Computed values

Compound; Space group; System; Method; Np isomer shift relative to NpAl2 [mm/s]
FrCuNpTe3; Cmcm; 237Np Mössbauer spectrum; r²SCAN+rVV10; 7